Simulation summary

r2SCAN+U gives La2CuScO6 (P21/c) a modulus of rigidity (G) of 81 GPa and a modulus of elasticity of 209 GPa.

r2SCAN+rVV10 gives orthorhombic AgMgGaTe<sub>3</sub> (C222<sub>1</sub>) a modulus of rigidity (G) of 15 GPa and a modulus of elasticity of 41 GPa.

r2SCAN+rVV10 predicts that triclinic C<sub>14</sub>H<sub>20</sub>CoN<sub>10</sub>O<sub>8</sub> (P-1) has a modulus of rigidity (G) of 7.7 GPa, a modulus of elasticity of 21.0 GPa, a Poisson's coefficient ν of 0.37, a crystallographic density D<sub>x</sub> of 1.84 g cm⁻³, an inverse volume compressibility of 26.0 GPa and an elastic anisotropy index Aᵁ of 6.9.

r2SCAN meta-GGA predicts that Sc5S7 (C2/m) has a modulus of rigidity (G) of 47.3 GPa, a modulus of elasticity of 121 GPa, a Poisson's coefficient ν of 0.28, a crystallographic density D<sub>x</sub> of 3.22 g cm⁻³, an inverse volume compressibility of 89.9 GPa and an elastic anisotropy index Aᵁ of 0.63.

r2SCAN meta-GGA gives Zr2MnGe2 (C2/m) a modulus of rigidity (G) of 80.4 GPa, a modulus of elasticity of 198 GPa, a Poisson's coefficient ν of 0.23, a crystallographic density D<sub>x</sub> of 7.14 g cm⁻³, an inverse volume compressibility of 124 GPa and an elastic anisotropy index Aᵁ of 0.20.

r2SCAN meta-GGA gives orthorhombic Ca<sub>3</sub>Pd<sub>4</sub>Si<sub>4</sub> (Immm) a modulus of rigidity (G) of 39.1 GPa, a modulus of elasticity of 103 GPa, a Poisson's coefficient ν of 0.32, a crystallographic density D<sub>x</sub> of 5.15 g cm⁻³, an inverse volume compressibility of 91.5 GPa and an elastic anisotropy index Aᵁ of 0.22.

r2SCAN meta-GGA predicts that tetragonal MnPd<sub>5</sub>Sb (P4/mmm) has a modulus of rigidity (G) of 54.5 GPa, a modulus of elasticity of 146 GPa, a Poisson's coefficient ν of 0.34, a crystallographic density D<sub>x</sub> of 10.1 g cm⁻³, an inverse volume compressibility of 148 GPa and an elastic anisotropy index Aᵁ of 0.76.

r2SCAN+rVV10 predicts that triclinic C<sub>23</sub>H<sub>27</sub>BrO<sub>4</sub> (P1) has a modulus of rigidity (G) of 5.5 GPa, a modulus of elasticity of 14.2 GPa, a Poisson's coefficient ν of 0.29, a crystallographic density D<sub>x</sub> of 1.46 g cm⁻³, an inverse volume compressibility of 10.8 GPa and an elastic anisotropy index Aᵁ of 2.5.

r2SCAN meta-GGA gives CuInZrS3 (P21/m) a modulus of rigidity (G) of 16.3 GPa, a modulus of elasticity of 43.2 GPa, a Poisson's coefficient ν of 0.32, a crystallographic density D<sub>x</sub> of 4.59 g cm⁻³, an inverse volume compressibility of 36.7 GPa and an elastic anisotropy index Aᵁ of 6.2.

r2SCAN meta-GGA predicts that monoclinic Ag<sub>4</sub>CdFe<sub>2</sub>SnO<sub>8</sub> (P2/c) has a modulus of rigidity (G) of 31 GPa and a modulus of elasticity of 86 GPa.

r2SCAN+rVV10 gives ScTi2N2 (Immm) a modulus of rigidity (G) of 136 GPa and a modulus of elasticity of 327 GPa.

r2SCAN meta-GGA gives Y2Pt2Zn15 (R-3m) a modulus of rigidity (G) of 46.2 GPa, a modulus of elasticity of 121 GPa, a Poisson's coefficient ν of 0.31, a crystallographic density D<sub>x</sub> of 8.70 g cm⁻³, an inverse volume compressibility of 105 GPa and an elastic anisotropy index Aᵁ of 0.39.

r2SCAN+rVV10 gives orthorhombic Sr<sub>2</sub>ZnBiP (Cmc2<sub>1</sub>) a modulus of rigidity (G) of 25.2 GPa, a modulus of elasticity of 63.0 GPa, a Poisson's coefficient ν of 0.25, a crystallographic density D<sub>x</sub> of 5.56 g cm⁻³, an inverse volume compressibility of 41.4 GPa and an elastic anisotropy index Aᵁ of 0.57.

r2SCAN meta-GGA predicts that monoclinic Sr<sub>3</sub>In<sub>4</sub>Al<sub>2</sub> (C2/m) has a modulus of rigidity (G) of 27.6 GPa, a modulus of elasticity of 67.2 GPa, a Poisson's coefficient ν of 0.22, a crystallographic density D<sub>x</sub> of 4.91 g cm⁻³, an inverse volume compressibility of 38.0 GPa and an elastic anisotropy index Aᵁ of 0.52.

r2SCAN+U predicts that tetragonal ZnCo<sub>3</sub>Fe<sub>8</sub>O<sub>16</sub> (P-4m2) has a modulus of rigidity (G) of 72.6 GPa, a modulus of elasticity of 192 GPa, a Poisson's coefficient ν of 0.33, a crystallographic density D<sub>x</sub> of 5.20 g cm⁻³, an inverse volume compressibility of 184 GPa and an elastic anisotropy index Aᵁ of 0.52.

r2SCAN meta-GGA gives hexagonal MgRh<sub>6</sub>SiP<sub>3</sub> (P-6m2) a modulus of rigidity (G) of 70.7 GPa, a modulus of elasticity of 192 GPa, a Poisson's coefficient ν of 0.36, a crystallographic density D<sub>x</sub> of 8.37 g cm⁻³, an inverse volume compressibility of 220 GPa and an elastic anisotropy index Aᵁ of 0.51.

r2SCAN+rVV10 gives monoclinic CdZnTeSe (Cc) a modulus of rigidity (G) of 19.7 GPa, a modulus of elasticity of 52.6 GPa, a Poisson's coefficient ν of 0.34, a crystallographic density D<sub>x</sub> of 5.69 g cm⁻³, an inverse volume compressibility of 53.4 GPa and an elastic anisotropy index Aᵁ of 0.93.

r2SCAN meta-GGA gives hexagonal Co<sub>5</sub>Zn (P-62m) a modulus of rigidity (G) of 85.8 GPa, a modulus of elasticity of 225 GPa, a Poisson's coefficient ν of 0.31, a crystallographic density D<sub>x</sub> of 9.04 g cm⁻³, an inverse volume compressibility of 198 GPa and an elastic anisotropy index Aᵁ of 0.28.

r2SCAN meta-GGA gives orthorhombic Nb<sub>2</sub>Mn<sub>4</sub>Si<sub>5</sub> (Ibam) a modulus of rigidity (G) of 103 GPa and a modulus of elasticity of 253 GPa.

r2SCAN meta-GGA predicts that rhombohedral Au<sub>2</sub>GeTe (R-3m) has a modulus of rigidity (G) of 19.3 GPa, a modulus of elasticity of 54.0 GPa, a Poisson's coefficient ν of 0.40, a crystallographic density D<sub>x</sub> of 11.5 g cm⁻³, an inverse volume compressibility of 90.9 GPa and an elastic anisotropy index Aᵁ of 6.4.

r2SCAN+U predicts that trigonal Mn<sub>2</sub>TiO<sub>6</sub> (P-31m) has a modulus of rigidity (G) of 138 GPa, a modulus of elasticity of 348 GPa, a Poisson's coefficient ν of 0.26, a crystallographic density D<sub>x</sub> of 4.92 g cm⁻³, an inverse volume compressibility of 241 GPa and an elastic anisotropy index Aᵁ of 0.22.

r2SCAN meta-GGA predicts that orthorhombic MgRhSi<sub>3</sub> (Imm2) has a modulus of rigidity (G) of 39.9 GPa, a modulus of elasticity of 107 GPa, a Poisson's coefficient ν of 0.34, a crystallographic density D<sub>x</sub> of 4.47 g cm⁻³, an inverse volume compressibility of 108 GPa and an elastic anisotropy index Aᵁ of 1.1.

r2SCAN+rVV10 gives KPb2Cl5 (P21/c) a modulus of rigidity (G) of 13.5 GPa, a modulus of elasticity of 35.1 GPa, a Poisson's coefficient ν of 0.30, a crystallographic density D<sub>x</sub> of 4.87 g cm⁻³, an inverse volume compressibility of 28.7 GPa and an elastic anisotropy index Aᵁ of 0.20. In experiments on it, the shear modulus is 11 GPa (monoclinic, G44 component), the Young's modulus is 29.9 GPa (E1, approximate) and the density is 4.63 g/cm³ (monoclinic).

r2SCAN meta-GGA predicts that Bi2PdO4 (P4/ncc) has a modulus of rigidity (G) of 22.4 GPa, a modulus of elasticity of 59.3 GPa, a Poisson's coefficient ν of 0.32, a crystallographic density D<sub>x</sub> of 8.77 g cm⁻³, an inverse volume compressibility of 55.0 GPa and an elastic anisotropy index Aᵁ of 3.5. Experiment gives it a density of 8.7 g/cm³ (CuBi2O4 type).